Computed values

HSE06 predicts that Y₂CrZnAs₂O₂ [P4̄m2] has a calculated band gap of 0.00 eV.
r2SCAN gives BaLaPd₂Ga₂ [P3̄m1] (remark: doubtful: it includes the strain energy of another functional's geometry) an enthalpy of formation of -0.74 eV per atom.
r2SCAN predicts that a VGe₂/O-terminated diamond (111) Schottky junction has an interfacial energy per unit area (γ_int) of -2.45 J/m2.
r2SCAN predicts that V11Ga [Immm] has a Ga-site V_zz of 0.80 ×10²¹ V/m², a Ga quadrupolar asymmetry parameter η_Q of 0.10, an absolute value of the nuclear quadrupole coupling constant of gallium of 3.32 MHz and a highest-frequency Ga NQR line of 1.66 MHz.
HSE06 gives LaFe2Ge2 [I4/mmm] a lowest ω_opt(Γ) (< 0 if imaginary) of 103.9 1/cm.
r2SCAN gives Gd₃ONS₂ [C2/m] an average volume per atom of 20.1 Å^3/atom.
r2SCAN predicts that Sc3NiSn2 [Pnma] has an average volume per atom of 21.2 Å^3/atom.
r²SCAN+U+rVV10 gives Tl₂VBr₆ [C2/m] an average volume per atom of 29.2 Å^3/atom.